Computed values

Task: estimate the r²SCAN result for V4P3N (P63/mmc, No. 194).
Answer: computed band gap 0.0 eV

Task: estimate the PBE0 result for YAgSe2 (R-3m, No. 166).
Answer: computed band gap 3.2 eV

Q: What does HSE give for ordered CdS0.5Se0.5 (R3m, No. 160) (+1.5% equibiaxial strain in (0001))?
A: The computed band gap is 1.7 eV.

Q: What does HSE give for CaMnOSe (Pnma, No. 62)?
A: The computed band gap is 3.2 eV.

Task: estimate the HSE result for NaScS2 (R-3m, No. 166) (ε = +3% along [11-20], all other strain components zero).
Answer: computed band gap 2.7 eV

Q: What does HSE give for NaLiS (Pnma)?
A: The computed band gap is 4.3 eV.

Q: What does HSE give for Ni2InS3 (P-3m1)?
A: The computed band gap is 0.0 eV.

Q: What does HSE give for Zr2TiPd2Ni2As4 (Pm, No. 6) (+3% biaxial strain parallel to (001), zero out-of-plane strain)?
A: The computed band gap is 0.0 eV.

Q: What does r2SCAN+rVV10 give for ScSbNi2O6 (R3, No. 146) (-1.5% biaxial strain parallel to (11-20), zero out-of-plane strain) (remark: not the ground state)?
A: The computed band gap is 2.3 eV.

Task: estimate the HSE result for LiPuH2Cl8 (P-1, No. 2).
Answer: computed band gap 2.4 eV

Task: estimate the HSE result for NaPdPaTe3 (Cmcm, No. 63).
Answer: computed band gap 0.9 eV

Q: What does HSE give for VBSbO (P4/nmm, No. 129) (keeping the VBAsO lattice)?
A: The computed band gap is 0.0 eV.

Q: What does LDA+SOC give for C15 TaCr2?
A: The computed band gap is 0.0 eV.

Task: estimate the M06 result for ordered GaP0.875Sb0.125 (I-42m, No. 121).
Answer: computed band gap 2.3 eV

Q: What does MN12-SX give for HgZn7S4Se4 (P3m1, No. 156)?
A: The computed band gap is 1.2 eV.

Task: estimate the r²SCAN result for Sc8PTe3S3 (R-3m).
Answer: computed band gap 0.0 eV